Calculated properties

| Crystal | Space group | System | Method | Remark | Total energy with respect to the Pmm2-ordered phase [meV atom⁻¹] |
|---|---|---|---|---|---|
| monoclinic GaN4ScY2 | C2 | - | LDA | doubtful: it includes the strain energy of another functional's geometry | 24.20 |
| triclinic NiRhTa5V | P1 | ordered P1 structure with 58% unlike-atom pairs | HISS | doubtful: it includes the strain energy of another functional's geometry | 0.294 |